First-principles data

| formula | case | functional | remark | lowest-energy charge state throughout the bandgap [e] |
|---|---|---|---|---|
| zinc-blende SiGe | silicon-site boron neighboring silicon-site arsenic, ordered mixed crystal | HSE06 | As_Si–B_Si(0) can rearrange into a lower defect; shallow levels aren't counted | 0 |